Simulation summary

SbPS4 (P-1), S vacancy, 2i site, fractional coordinates 0.2, 0.87, 0.75, growth regime where this defect forms most readily
functional: r2SCAN+rVV10 with HSE06 band edges
remark: further charges may be stable
formation energy with Fermi level at valence band top (charge +2): -0.27 eV
formation energy with Fermi level at valence band top (charge +1): 0.75 eV
formation energy with Fermi level at valence band top (charge 0): 0.99 eV
formation energy with Fermi level at valence band top (charge -1): 3.07 eV
formation energy with Fermi level at valence band top (charge -2): 5.56 eV